HSE06 + SOC run on chalcopyrite MgGeSb2 finished: intrinsic thermopower at 600 K = -123 uV/K, intrinsic thermopower at 900 K = -81 uV/K
r2SCAN+rVV10 run on C12H12Cl2N2O3 [P-1, No. 2] finished: mean Bader effective charge QB of C = 0.35 e, mean Bader effective charge QB of H = 0.11 e, mean Bader effective charge QB of O = -1.18 e, mean Bader effective charge QB of N = -0.70 e, mean Bader effective charge QB of Cl = -0.27 e
SG4 run on BaScAgTeSe2 [Cmc2_1, No. 36] finished: V/N = 25.8 Å³ per atom
DFT (r2SCAN) run on Bi3Ni18AsS16 [I4/mmm, No. 139] finished: bulk modulus B0 = 127 GPa
r2SCAN+U run on BaCoTeO6 [P312, No. 149] finished: largest atom-resolved magnetic moment = 0.96 Bohr magnetons, magnetisation μ0M = 0.00 T, energy of the lowest non-ferromagnetic order relative to the ferromagnetic state = -1 meV per magnetic atom
DFT (r2SCAN) run on Sr2IrIn [Amm2, No. 38] finished: C11 = 62.2 GPa, C12 = 29.8 GPa, C13 = 21.1 GPa, C22 = 57.8 GPa, C23 = 27.4 GPa, C33 = 60.7 GPa
r2SCAN+rVV10 with HSE06 band edges run on SnSiSe3 [P2_1/c, No. 14], point defect Si_Se, 4e site at (0.51, 0.72, 0.81), most favorable growth conditions for the defect (remark: further charges may be stable) finished: formation energy (EF = Eg/2) = 1.72 eV
DFT (r2SCAN) run on Zr3NbCu2 [P4/mmm] finished: Cu NQCC (absolute value) = 9.29 MHz, highest nuclear quadrupole resonance frequency of copper = 4.64 MHz
r2SCAN+rVV10 run on Nb4S9 [P3m1, No. 156] finished: V/N = 23.0 Å³ per atom
r2SCANh run on Cu2Al2TeSe3 [C2, No. 5] finished: heat of formation = -0.72 eV per atom
r2SCAN+rVV10 run on Rb2Li2ZrTe4 [C222, No. 21] finished: modulus of rigidity (G) = 9.3 GPa, Young modulus = 23.3 GPa, Poisson's ratio (μ) = 0.26, density = 4.13 g/cm^3, K = 15.9 GPa, AU = 0.19
DFT (r2SCAN) run on InB4N5 [I-4] finished: single-crystal elastic constant C13 = 191.4 GPa, single-crystal elastic constant C33 = 563.0 GPa, single-crystal elastic constant C44 = 257.6 GPa, Voigt-Reuss-Hill Poisson ratio ν_VRH = 0.212, longitudinal sound velocity vl (polycrystalline) = 10.79 km/s, polycrystalline transverse sound velocity = 6.522 km/s
DFT (r2SCAN) run on CuScOSe [P4/nmm] finished: average second-order on-site IFC of Cu atoms = 53 N/m, average second-order on-site IFC of Sc atoms = 177 N/m, average second-order on-site IFC of O atoms = 203 N/m, average second-order on-site IFC of Se atoms = 100 N/m
DFT (r2SCAN) run on ZrNiCu [I4mm, No. 107] finished: modulus of rigidity (G) = 53.4 GPa, Young modulus = 143 GPa, Poisson's ratio (μ) = 0.34, density = 8.01 g/cm^3, K = 150 GPa, AU = 0.97
DFT (r2SCAN) run on KNaLiAs [P6_3mc, No. 186] finished: bulk modulus B0 = 17 GPa
DFT (r2SCAN) run on Heusler ErPd2In finished: free-carrier plasma energy without interband screening = 6.10 eV, lowest-energy plasmon = 12.26 eV, plasmonic FOM (−Re ε/Im ε) at 633 nm = 1.6, αs (opaque sample) = 32 %, T_lum (film thickness 10 nm) = 59 %, mean interband ε″ (800–2500 nm) = 30